Calculated properties

C12H16N2O4 in #2 | r²SCAN+rVV10 shifted to the HSE06 gap | n_∞ 1.80 | high-frequency relative permittivity 3.24 | RI at 589 nm 1.92 | static electronic birefringence 0.464 | birefringence at 589 nm 0.567 | E_onset (direct absorption, α = 1/μm) 2.68 eV
t-zirconia, -2% biaxial strain in the (100) plane | DD-r²SCANH | computed band gap E_g 6.08 eV; vs measured: unstrained ZrO2 (tetragonal, P42/nmc): band gap 5.8 eV
Rh4Sb3Sr2Y in #115, neutral Sb_{i}, 30-atom cell | r2SCAN | DOS near E_F (about ±0.4 eV) 0.569 states/eV per atom
Y2RuAl4Ge2 in I4/mmm | r2SCAN | a-axis plasma energy 3.7 eV | Drude plasma energy ħω_p in the c direction 2.8 eV
As3Bi2Ga3In2 in #160 | N12 | DOS near E_F (about ±0.2 eV) 0.136 states/eV per atom
V2Co4Ni3 in C2/m | r2SCAN (remark: metallic, and in good metals electrons carry most of the heat) | ratio of bulk modulus to shear modulus 2.19 | longitudinal elastic wave velocity (v_l) 6.11 km/s | shear sound velocity 3.25 km/s | average sound speed v_avg 3.64 km/s | Θ_D 486 K | minimum lattice contribution to the thermal conductivity 1.4 W/m-K
NaOsO2F2 in P21/c | r2SCAN | Néel temperature 490 K | T_ord (mean field) 1110 K | Weiss constant θ -842 K | magnon energy bandwidth 376 meV | maximum magnon propagation speed 110 km/s
Ir2Si4Y3 in #12 | r2SCAN | shear elastic modulus 51.1 GPa | Young's modulus 134 GPa | Poisson's ratio ν 0.31 | calculated density 7.17 g/cm^3 | bulk modulus 110 GPa | elastic anisotropy index Aᵁ 0.68
AgCo2La2 in #65 | r2SCAN | ħω_p 2.62 eV | root-mean-square Fermi velocity 3.36 ×10⁵ m/s | ρλ 26.2 ×10⁻¹⁶ Ω m² | minimum plasma frequency 2.15 eV | largest principal plasma frequency 2.99 eV | ρλ product along the best axis 20.6 ×10⁻¹⁶ Ω m²
Ca3F10Tl4 in #139 | r2SCAN | formation enthalpy -3.08 eV/atom
β-Ta2N(0001) on an InSe(0001) (P63/mmc) substrate | r²SCAN+rVV10 with HSE06 band edges (remark: this method failed a lab check: a barrier's change between two metals on one substrate) | n-type Schottky barrier height 0.585 eV | p-type Schottky barrier height 0.537 eV
Al2CrO5 in #15 | r²SCAN+U | principal EFG component V_zz at the Al site 0.79 ×10²¹ V/m² | Al-site field-gradient asymmetry parameter 0.58 | abs(C_Q) for Al 2.79 MHz | highest NQR transition frequency for Al 0.791 MHz | principal EFG component V_zz at the Cr site 8.48 ×10²¹ V/m² | Cr-site field-gradient asymmetry parameter 0.67
MnAm(SeO3)2Cl in P-1 | r²SCAN+U | average net Bader charge per Mn atom 1.56 e | average net Bader charge per Am atom 2.21 e | average net Bader charge per Se atom 2.08 e | average net Bader charge per Cl atom -0.76 e | average net Bader charge per O atom -1.19 e
WRh2Pt4 in C2/m | r2SCAN | average net Bader charge per W atom 1.33 e | average net Bader charge per Rh atom -0.08 e | average net Bader charge per Pt atom -0.29 e
IrMo2Pd in #25 | r2SCAN | molybdenum 4d occupation number per atom 5.2 | occupied Mo 4d band centre relative to E_F -2.66 eV | iridium 5d occupation number per atom 7.8 | occupied Ir 5d band centre relative to E_F -3.43 eV | palladium 4d occupation number per atom 9.1 | occupied Pd 4d band centre relative to E_F -4.07 eV
Ni2B in I4/mcm, -2% biaxial strain in the (001) plane | PBEsol | DOS near E_F (about ±0.2 eV) 0.555 states/eV per atom | E_strained − E_unstrained 11.08 meV atom⁻¹ | mean biaxial stress (tension positive) -10.88 GPa
AuBa2Cu in #123 | PET-MAD-S 1.6 (machine-learned potential) | lowest zone-centre optic mode frequency (negative when imaginary) 67.54 cm-1
BiFeO6Sr2 in #87 | r²SCAN+U shifted to the HSE06 gap | computed optical absorption onset relative to E_g 0.73 eV | E_onset (direct absorption, α = 10/μm) 3.02 eV | 589 nm absorption coefficient due to k-conserving transitions 0.17 per μm | maximum theoretical PV efficiency for a 0.5-micrometer-thick absorber (direct absorption only) 10.9 %
CaCl6Cs2Tl2 in #12 | r²SCAN+rVV10 | average Bader volume of Cs 37.6 Å3 | average Bader volume of Tl 33.4 Å3 | average Bader volume of Ca 13.2 Å3 | average Bader volume of Cl 34.7 Å3
La2Pt8NiPd in P6/mmm | PBEsol | formation enthalpy -0.70 eV/atom
Zr2Cu2In in P42/mnm | r2SCAN | pressure derivative of the highest mode frequency 3.5 cm-1/GPa | Gruneisen parameter of the highest phonon mode 1.78 | lowest mode gamma of vibrations at 50 cm-1 or higher 1.1 | bulk modulus of elasticity 122 GPa
copper(II) iodate in #4, at 300 K | r2SCAN | lattice contribution to the thermal conductivity along a within one grain of size 100 nm 1.5 W/m-K | b-axis κ_ph within one 100 nm crystallite 1.0 W/m-K | c-axis lattice thermal conductivity of a single 100 nm grain 1.4 W/m-K
glassy Ge33.33O66.67, Ni_{Ge} | HSE06 (remark: this method missed its lab check; a learned potential made the glass) | 1σ site-to-site variation in the vertical trap level above E_V, charge state change +1 to 0 0.94 eV | 1σ site-to-site variation in the vertical trap level above E_V, charge state change 0 to -1 0.29 eV | 1σ site-to-site variation in the vertical trap level above E_V, charge state change -1 to 0 0.22 eV | 1σ site-to-site variation in the vertical trap level above E_V, charge state change -2 to -1 0.39 eV
neptunium dodecaboride in #225 | PBEsol | electron-phonon resistivity at 300 K 11.0 μΩ·cm